Computed values

beta-LVOP, temp. 300 K
functional: r2SCAN+U
median free path (heat carriers): 14 nm
median speed (heat carriers): 3.7 km/s
median lifetime (heat carriers): 3.5 ps

V2Mo2C3 (space group C2/m)
functional: r2SCAN
mean Bader basin volume (V): 8.4 Å³
mean Bader basin volume (Mo): 13.7 Å³
mean Bader basin volume (C): 9.9 Å³

Ni3Ga2Sb4 (space group P21/m)
functional: r2SCAN+rVV10
density: 7.87 g/cm³
energy above competing phases: 45 meV/atom
cohesive energy: 3.79 eV/atom
states at Fermi level: 0.35 per eV per atom

SnS2 on ZrNCl
functional: HSE06 with r2SCAN's spin-orbit shift
calculated lower sheet's gap: 2.881 eV
calculated upper sheet's gap: 2.457 eV